First-principles data

Ac1 Gd3 O16 V4 (C222, no. 21) by r2SCAN meta-GGA => electron mass (along a) 1.1 m_e, electron mass (along b) 1.4 m_e, electron mass (along c) 1.4 m_e
Cl8 Ge2 Mn1 Tl1 (P-1, no. 2) by r2SCAN+U+rVV10 => electron mass (at 9° from a) 23 m_e, electron mass (at 5° from [111]) 34 m_e
Ga4 Sr1 Te7 (Pmn21, no. 31) by r2SCAN+rVV10 => electron mass (along a) 0.18 m_e, electron mass (along c) 1.9 m_e, electron mass (along b) 3.1 m_e
C11H17N5S2 (P-1) by r2SCAN+rVV10 => electron mass (at 4° from a) 5.3 m_e, electron mass (at 12° from the normal to the ac plane) 14 m_e, electron mass (at 9° from the normal to the ab plane) 33 m_e
O12 Pu3 Rb2 Sc1 (C2, no. 5) by r2SCAN meta-GGA => electron mass (at 22° from the normal to the ab plane) 3.9 m_e, electron mass (along b) 8.8 m_e, electron mass (along [10−1]) 36 m_e
Cs1 Cu1 O1 (Cmcm, no. 63) by r2SCAN+rVV10 => electron mass (along c) 0.35 m_e, electron mass (along b) 0.62 m_e, electron mass (along a) 3.9 m_e
Ca1 Po4 Sr3 (Cmmm, no. 65) by r2SCAN+rVV10 => electron mass (along b) 0.35 m_e, electron mass (along a) 0.37 m_e, electron mass (along c) 0.37 m_e
La2 O14 S1 Te4 (P-1, no. 2) by r2SCAN meta-GGA => electron mass (at 9° from the normal to the ac plane) 1.3 m_e, electron mass (at 19° from a) 2.3 m_e, electron mass (at 18° from the normal to the ab plane) 3.5 m_e